| Compound | Symmetry | Theory | Result |
|---|---|---|---|
| Ca3Y2Si3O12 | Ia-3d, no. 230 | r2SCAN meta-GGA | yttrium 4d occupation number per atom 1.2; VBM-referenced center of mass of the occupied Y 4d partial DOS -2.75 eV; silicon 3p occupation number per atom 0.9; VBM-referenced center of mass of the occupied Si 3p partial DOS -3.72 eV; oxygen 2p occupation number per atom 5.2; VBM-referenced center of mass of the occupied O 2p partial DOS -2.06 eV |
| BaMo3Se3 | P6_3/m, no. 176 | r2SCAN meta-GGA | barium 5p occupation number per atom 6.0; DOS-weighted average of E − EF over occupied Ba 5p states -14.85 eV; molybdenum 4d occupation number per atom 5.2; DOS-weighted average of E − EF over occupied Mo 4d states -3.56 eV; selenium 4p occupation number per atom 4.8; DOS-weighted average of E − EF over occupied Se 4p states -4.81 eV |